Simulation summary

spinel Y2MgS4 (Fd-3m), F on S's site, in the growth that favours it most by r2SCAN with HSE06 band edges (remark: further charges may be stable) → formation energy for EF in the middle of the band gap -0.24 eV
RbNa2BO3 (Pmmn), point defect Pr_Na, at the allowed chemical potentials that minimize its formation energy by r2SCAN with HSE06 band edges (remark: further charges may be stable) → formation energy for EF in the middle of the band gap 1.25 eV
quartz-type BAsO4 (P3121), point defect B_As, at the allowed chemical potentials that minimize its formation energy by r2SCAN with HSE06 band edges (remark: further charges may be stable) → formation energy for EF in the middle of the band gap 2.56 eV
Na2Li(NH2)3 (P42/m), Li vacancy, in equilibrium with the phases into which the crystal would decompose by r2SCAN with HSE06 band edges (remark: further charges may be stable) → formation energy for EF in the middle of the band gap 1.73 eV